Computed values

Compound	Symmetry	Method	Result
layered LiTiO2	-	rev-vdW-DF2	cell volume V (hexagonal axes, 12 atoms) 108.7 Å³
In3Ga4Ge2	P-62m, No. 189	r²SCAN	unit cell volume 191.2 Å³; number of formula units Z 1; volume per atom 21.25 Å³